Simulation summary

compound, symmetry, case, functional, remark, result
Cd3Mg2STe4, "R3m, rhombohedral", -, DFT (r2SCAN), without LO-TO splitting, top optical phonon 360 cm⁻¹
Cd3SnSe4, "I-42m, tetragonal", uniaxial strain ∥ [100]: +1%, DFT (LDA), -, "energy relative to the unstrained cell 0.139 meV/atom; uniaxial stress, positive in tension 0.155 GPa"
P31c Si3N4(10-10) on Pnma Ca3AsN(100), -, -, r2SCAN+rVV10, -, work of separation 2.43 J/m²; shortest distance across 1.66 Å; interface dipole 1.26 eV
ordered Mg0.5Zn0.5O, "Pna21, orthorhombic", temperature: 300, DFT (r2SCAN), -, lattice thermal conductivity in its best direction at 300 K by the Boltzmann equation in r2SCAN 27.02 W/(m K); mean lattice thermal conductivity with one isotope of each element at 300 K by the Boltzmann equation in r2SCAN 26.36 W/(m K); share of the heat-carrying phonons' scattering that is by four-phonon collisions at 300 K by the Boltzmann equation in r2SCAN 5.3 %; free path beyond which half of the heat is carried at 300 K by the Boltzmann equation in r2SCAN 159.9 nm; lattice thermal conductivity along a at 300 K by the Boltzmann equation in r2SCAN 23.67 W/(m K); lattice thermal conductivity along b at 300 K by the Boltzmann equation in r2SCAN 24.25 W/(m K)
La3Ge6N11, "P4bm, tetragonal", -, DFT (r2SCAN), -, shear modulus 74 GPa; Young's modulus 181 GPa
Mn4FeGa, "C2/m, monoclinic", -, DFT (r2SCAN), -, shear modulus 69.9 GPa; Young's modulus 170 GPa; Poisson ratio 0.21; density 7.17 g/cm³; hydrostatic bulk modulus 98.7 GPa; universal anisotropy index 1.9
Sb4Se4BrCl3, "P3m1, trigonal", uniaxial strain ∥ [1-100]: -2.4%, r2SCAN+D3(BJ), -, lowest optical phonon at the zone centre (negative if imaginary) 24.13 cm⁻¹
Y4Ga2O9, "P21/c, monoclinic", "antisite Ga on the Y sublattice, site multiplicity 4, Wyckoff letter e, coordinates 0.27 0.1 0.8", r2SCAN with HSE06 band edges, further charges may be stable, emission width at 300 K (electron capture at charge +1) 0.71 eV
LaUPt2, "Pmmn, orthorhombic", -, DFT (r2SCAN), -, energy of formation -1.05 eV per atom
ZnGeAsP, "I212121, orthorhombic", -, r2SCAN+rVV10, -, shear modulus 49 GPa; Young's modulus 123 GPa
CaFe3Al9, "C2/m, monoclinic", -, r2SCAN with spin–orbit coupling, -, spin magnetisation 0.30 T
Tm6SbO12, "R-3, rhombohedral", -, DFT (r2SCAN), 4f levels left out, states at Fermi level with spin-orbit coupling 0.41 per eV per atom